DFT results

A V(Si) center in AgAlSiSe4 (space group I-4) (in the growth that favours it most) was studied in r²SCAN+rVV10 with HSE06 band edges (remark: further charges may be stable), where its formation energy with Fermi level at valence band top (charge -3) equals 7.63 eV and its formation energy with Fermi level at valence band top (charge -4) equals 10.32 eV.
Within r²SCAN+rVV10 with HSE06 band edges, a Si(P) center in K4BeP2 (space group R-3m) (in the growth that favours it most) is found to have a formation energy with Fermi level at valence band top (charge +1) of 0.84 eV, a formation energy with Fermi level at valence band top (charge 0) of 0.97 eV and a formation energy with Fermi level at valence band top (charge -1) of 2.68 eV.
Within r²SCAN with HSE06 band edges, a V(O) center in GeTa2O6 (space group Cc) (site 4a at 0.42 0.42 0.08, in the growth that favours it most) is found to have a formation energy with Fermi level at valence band top (charge +2) of -1.42 eV, a formation energy with Fermi level at valence band top (charge +1) of 0.68 eV and a formation energy with Fermi level at valence band top (charge 0) of 2.91 eV.
Within r²SCAN with HSE06 band edges, a F(O) center in AgMgAsO4 (space group I-4) (in equilibrium with the phases into which the crystal would decompose) is found to have a formation energy with Fermi level at valence band top (charge +1) of -0.05 eV and a formation energy with Fermi level at valence band top (charge -1) of 4.28 eV.
A Mg(Y) center in orthorhombic perovskite YScO3 (in the growth that favours it most) was studied in r²SCAN with HSE06 band edges, where its formation energy with Fermi level at valence band top (charge +1) equals 1.61 eV, its formation energy with Fermi level at valence band top (charge 0) equals 2.11 eV and its formation energy with Fermi level at valence band top (charge -1) equals 2.99 eV.
Within r²SCAN+rVV10 with HSE06 band edges, a La(Sr) center in SrCaMgSbAs (space group Cmc21) (in the growth that favours it most) is found to have a formation energy with Fermi level at valence band top (charge +1) of -0.56 eV and a formation energy with Fermi level at valence band top (charge 0) of 0.97 eV.
A Ta(Li) center in Li5TaO5 (space group C2/m) (site 4i at 0.29 0 0.15, in the growth that favours it most) was studied in r²SCAN with HSE06 band edges (remark: further charges may be stable), where its formation energy with Fermi level at valence band top (charge +4) equals -11.83 eV, its formation energy with Fermi level at valence band top (charge +3) equals -8.60 eV, its formation energy with Fermi level at valence band top (charge +2) equals -4.55 eV, its formation energy with Fermi level at valence band top (charge 0) equals 3.90 eV and its formation energy with Fermi level at valence band top (charge -1) equals 8.65 eV.
Within r²SCAN+rVV10 with HSE06 band edges, a N(S) center in YPSe3S (space group P-1) (in the growth that favours it most) is found to have a formation energy with Fermi level at valence band top (charge +1) of 1.39 eV, a formation energy with Fermi level at valence band top (charge 0) of 1.76 eV and a formation energy with Fermi level at valence band top (charge -1) of 2.70 eV.
Within r²SCAN with HSE06 band edges, vanadium on the W site in Sr3WO6 (space group R-3) (site 3a at 0 0 0, in the growth that favours it most) (remark: further charges may be stable) is found to have a formation energy with Fermi level at valence band top (charge 0) of 2.47 eV, a formation energy with Fermi level at valence band top (charge -1) of 3.87 eV and a formation energy with Fermi level at valence band top (charge -2) of 7.91 eV.
A V(Se) center in Zn2SeS (space group R3m) (in the growth that favours it most) was studied in r²SCAN with HSE06 band edges, where its formation energy with Fermi level at valence band top (charge +2) equals -0.42 eV, its formation energy with Fermi level at valence band top (charge +1) equals 1.25 eV, its formation energy with Fermi level at valence band top (charge -1) equals 4.54 eV and its formation energy with Fermi level at valence band top (charge -2) equals 6.81 eV.
A P(Si) center in Zn2SiO4 (space group I-42d) (in the growth that favours it most) was studied in r²SCAN with HSE06 band edges, where its formation energy with Fermi level at valence band top (charge +1) equals -3.38 eV and its formation energy with Fermi level at valence band top (charge 0) equals 1.29 eV.
Ag vacancy in Ag2HgSiS4 (space group I-42m) (in the growth that favours it most) was studied in r²SCAN with HSE06 band edges, where its formation energy with Fermi level at valence band top (charge +1) equals 0.89 eV, its formation energy with Fermi level at valence band top (charge 0) equals 0.87 eV and its formation energy with Fermi level at valence band top (charge -1) equals 0.97 eV.
Within r²SCAN with HSE06 band edges, interstitial Li in zinc-blende BP (space group F-43m) (in the growth that favours it most) is found to have a formation energy with Fermi level at valence band top (charge +1) of 1.02 eV and a formation energy with Fermi level at valence band top (charge 0) of 2.93 eV.
Within r²SCAN+rVV10 with HSE06 band edges, F on Te's site in Cd2ZnTe2Se (space group Cmc21) (in the growth that favours it most) is found to have a formation energy with Fermi level at valence band top (charge +1) of 0.37 eV, a formation energy with Fermi level at valence band top (charge 0) of 1.91 eV, a formation energy with Fermi level at valence band top (charge -1) of 2.71 eV and a formation energy with Fermi level at valence band top (charge -2) of 5.40 eV.
Within r²SCAN with HSE06 band edges, interstitial O in CaSe2O5 (space group Pbca) (in the growth that favours it most) is found to have a formation energy with Fermi level at valence band top (charge +2) of 1.85 eV, a formation energy with Fermi level at valence band top (charge +1) of 1.84 eV, a formation energy with Fermi level at valence band top (charge 0) of 2.82 eV, a formation energy with Fermi level at valence band top (charge -1) of 3.94 eV and a formation energy with Fermi level at valence band top (charge -2) of 6.42 eV.
Within r²SCAN+rVV10 with HSE06 band edges, a Sn(Bi) center in rhombohedral BiI3 (space group R-3) (in equilibrium with the phases into which the crystal would decompose) is found to have a formation energy with Fermi level at valence band top (charge +1) of -0.26 eV, a formation energy with Fermi level at valence band top (charge 0) of 0.63 eV and a formation energy with Fermi level at valence band top (charge -1) of 1.99 eV.
A Li(Mg) center in BaMg2P2 (space group P-3m1) (in the growth that favours it most) was studied in r²SCAN+rVV10 with HSE06 band edges (remark: further charges may be stable), where its formation energy with Fermi level at valence band top (charge 0) equals 1.14 eV and its formation energy with Fermi level at valence band top (charge -1) equals 1.40 eV.
A H(i) center in Tb3CuSiSe7 (space group P63) (in the growth that favours it most) was studied in r²SCAN with HSE06 band edges (remark: further charges may be stable), where its formation energy with Fermi level at valence band top (charge +1) equals 0.96 eV and its formation energy with Fermi level at valence band top (charge -1) equals 2.96 eV.
Li on Cd's site in Cd4TeSe3 (space group P-43m) (in the growth that favours it most) was studied in r²SCAN+rVV10 with HSE06 band edges (remark: further charges may be stable), where its formation energy with Fermi level at valence band top (charge +1) equals 1.16 eV, its formation energy with Fermi level at valence band top (charge 0) equals 1.04 eV and its formation energy with Fermi level at valence band top (charge -1) equals 1.24 eV.
An As(i) center in In4As3P (space group Pmm2) (in the growth that favours it most) was studied in r²SCAN+rVV10 with HSE06 band edges (remark: further charges may be stable), where its formation energy with Fermi level at valence band top (charge +3) equals 2.34 eV, its formation energy with Fermi level at valence band top (charge +2) equals 2.46 eV, its formation energy with Fermi level at valence band top (charge +1) equals 2.43 eV and its formation energy with Fermi level at valence band top (charge -1) equals 3.98 eV.
A V(Si) center in wurtz-stannite Cu2ZnSiS4 (in the growth that favours it most) was studied in r²SCAN with HSE06 band edges (remark: further charges may be stable), where its formation energy with Fermi level at valence band top (charge +2) equals 2.97 eV, its formation energy with Fermi level at valence band top (charge -2) equals 5.38 eV, its formation energy with Fermi level at valence band top (charge -3) equals 7.35 eV and its formation energy with Fermi level at valence band top (charge -4) equals 9.88 eV.
A Mg(i) center in anti-bixbyite Mg3N2 (in the growth that favours it most) was studied in r²SCAN with HSE06 band edges (remark: further charges may be stable), where its formation energy with Fermi level at valence band top (charge +2) equals -2.35 eV, its formation energy with Fermi level at valence band top (charge +1) equals 0.27 eV and its formation energy with Fermi level at valence band top (charge 0) equals 2.99 eV.
A H(i) center in Ba2ZnF6 (space group I4/mmm) (in the growth that favours it most) was studied in r²SCAN with HSE06 band edges, where its formation energy with Fermi level at valence band top (charge +1) equals -2.55 eV and its formation energy with Fermi level at valence band top (charge -1) equals 6.46 eV.
A Ta(Li) center in Li7TaO6 (space group R3) (site 3a at 0 0 0, in the growth that favours it most) was studied in r²SCAN with HSE06 band edges, where its formation energy with Fermi level at valence band top (charge +4) equals -11.01 eV, its formation energy with Fermi level at valence band top (charge +3) equals -7.72 eV, its formation energy with Fermi level at valence band top (charge +2) equals -4.08 eV, its formation energy with Fermi level at valence band top (charge 0) equals 4.89 eV and its formation energy with Fermi level at valence band top (charge -1) equals 9.92 eV.
An Al(Zr) center in Bi2ZnZrO6 (space group R3) (in the growth that favours it most) was studied in r²SCAN with HSE06 band edges, where its formation energy with Fermi level at valence band top (charge -1) equals 2.06 eV.
A Si(Cu) center in wurtz-stannite Cu2HgSiS4 (in the growth that favours it most) was studied in r²SCAN with HSE06 band edges (remark: further charges may be stable), where its formation energy with Fermi level at valence band top (charge +3) equals 0.73 eV, its formation energy with Fermi level at valence band top (charge +2) equals 1.87 eV and its formation energy with Fermi level at valence band top (charge +1) equals 1.85 eV.
Within r²SCAN with HSE06 band edges, an As(S) center in AgCu2PS4 (space group I-42m) (in the growth that favours it most) is found to have a formation energy with Fermi level at valence band top (charge +1) of 0.97 eV, a formation energy with Fermi level at valence band top (charge 0) of 0.96 eV and a formation energy with Fermi level at valence band top (charge -1) of 2.27 eV.
Within r²SCAN with HSE06 band edges, a Co(Zr) center in Ca2ZrO4 (space group Pbam) (in the growth that favours it most) (remark: further charges may be stable) is found to have a formation energy with Fermi level at valence band top (charge 0) of 1.53 eV, a formation energy with Fermi level at valence band top (charge -1) of 3.39 eV, a formation energy with Fermi level at valence band top (charge -2) of 6.51 eV and a formation energy with Fermi level at valence band top (charge -3) of 11.91 eV.
C on O's site in LaRhO3 (space group Pnma) (site 4c at 0.48 0.25 0.6, in the growth that favours it most) was studied in r²SCAN with HSE06 band edges (remark: further charges may be stable), where its formation energy with Fermi level at valence band top (charge +1) equals 4.46 eV and its formation energy with Fermi level at valence band top (charge 0) equals 5.70 eV.
Within r²SCAN with HSE06 band edges, Si on As's site in ZnAs2 (space group P21/c) (site 4e at 0.39 0.58 0.72, in the growth that favours it most) is found to have a formation energy with Fermi level at valence band top (charge 0) of 1.40 eV and a formation energy with Fermi level at valence band top (charge -1) of 1.43 eV.
A Br(Te) center in LaGaTe2 (space group P21/m) (site 2e at 0.7 0.25 0.42, in the growth that favours it most) was studied in r²SCAN+rVV10 with HSE06 band edges, where its formation energy with Fermi level at valence band top (charge +1) equals -0.10 eV and its formation energy with Fermi level at valence band top (charge 0) equals 1.42 eV.
A Ho(Ba) center in BaSnS3 (space group Pnma) (in the growth that favours it most) was studied in r²SCAN+rVV10 with HSE06 band edges (remark: further charges may be stable), where its formation energy with Fermi level at valence band top (charge +1) equals -0.56 eV.